compound; symmetry; functional; result
ZrTiFe2; P4/mmm; r2SCAN; density ρ 6.86 g/cm3
La5InAl2; I4/mcm; r2SCAN; "In 5p PDOS per atom integrated over occupied states 2.3; occupied In 5p band center relative to the Fermi level -1.03 eV; Al 3p PDOS per atom integrated over occupied states 2.2; occupied Al 3p band center relative to the Fermi level -1.17 eV"